Computed values

Task: estimate the DFT-PBEsol result for CaCu2Ge2 (calcium copper germanide) (space group I4/mmm, no. 139).
Answer: cell volume V 169.5 Å³ and number of atoms in the cell 10

Task: estimate the DFT-r2SCAN result for In5P3As2 (space group I-4m2, no. 119).
Answer: cell volume V 536.2 Å³ and number of atoms in the cell 20